Computed values

Ti13S24 (P-1) by r2SCAN meta-GGA → volume of the conventional unit cell 712.6 Å³, number of atoms in the cell 37, volume per atom 19.26 Å³
Li3PuO4 (I4/mmm) by DFT (PBEsol) → volume of the conventional unit cell (16 atoms) 160.7 Å³, volume per atom 10.04 Å³
AsTaO4 (Cmmm) by PET-OMAD-S+D3(BJ) (machine-learned potential) → volume of the conventional unit cell 142.4 Å³, number of atoms in the cell 12
SbBN2 (P-6m2) by rev-vdW-DF2 → volume of the conventional unit cell 178.0 Å³, number of formula units Z 3, volume per atom 14.84 Å³
Ni3Pd (Fm-3m) by DFT (PBE) → volume of the conventional unit cell 195.9 Å³, number of formula units Z 4
Co2HfSi2 (I4/mmm) by DFT (PBEsol) → volume of the conventional unit cell 129.4 Å³, number of formula units Z 2
Rb3Ag(PO4)2 (P-1) by r2SCAN meta-GGA → volume of the conventional unit cell (Z = 1) 251.6 Å³
TiTaSi4 (P2_1/m) by DFT (PBEsol) → volume of the conventional unit cell 171.5 Å³, number of formula units Z 2, volume per atom 14.29 Å³
Tl3InSb2Te2Se4 (P2/m) by r2SCAN meta-GGA → volume of the conventional unit cell (Z = 2) 763.0 Å³
RbPd2S3 (R-3m) by r²SCAN+rVV10 → volume of the conventional unit cell (hexagonal axes, Z = 6) 841.0 Å³
ZrTi2O6 (Cm) by DFT (PBEsol) → volume of the conventional unit cell 205.8 Å³, number of formula units Z 2, volume per atom 11.43 Å³
Mo4MnFe3Si4 (Pm) by r2SCAN meta-GGA → volume of the conventional unit cell 157.7 Å³, number of atoms in the cell 12, volume per atom 13.14 Å³
Hf3MnPd12 (P4/mmm) by MACE-MPA-0 (machine-learned potential) → volume of the conventional unit cell (Z = 1) 256.3 Å³
lead diselenide (PbSe2) (I4/mcm) by DFT-LDA → volume of the conventional unit cell 306.2 Å³, number of atoms in the cell 12, volume per atom 25.51 Å³
LaIr3B2 (P6/mmm) by DFT (PBEsol) → volume of the conventional unit cell (6 atoms) 82.00 Å³
trigonal Te (P3221) by DFT (PBEsol) → volume of the conventional unit cell 95.15 Å³, number of atoms in the cell 3, volume per atom 31.72 Å³
Cd3Te2Cl2 (C2/c) by r²SCAN+rVV10 → volume of the conventional unit cell 842.2 Å³, number of formula units Z 4
TaNb2P3 (I4/mmm) by LAK → volume of the conventional unit cell 199.7 Å³, number of atoms in the cell 12, volume per atom 16.64 Å³
rock-salt potassium hydride by MACE-MPA-0 (machine-learned potential) → volume of the conventional unit cell (8 atoms) 180.7 Å³
LaPt2Be2 (I4/mmm) by r2SCAN meta-GGA → volume of the conventional unit cell 167.6 Å³, number of formula units Z 2
MgTiN2 (I-42d) by DFT (PBEsol) → volume of the conventional unit cell 198.3 Å³, number of atoms in the cell 16
GaInN2 (P-4m2) by PET-OMat-S (machine-learned potential) → volume of the conventional unit cell (4 atoms) 55.25 Å³, volume per atom 13.81 Å³
omega-molybdenum by PET-OMat-S (machine-learned potential) → volume of the conventional unit cell (3 atoms) 48.14 Å³
Mo3Ru5 (P-6m2) by DFT (PBEsol) → volume of the conventional unit cell (Z = 1) 112.5 Å³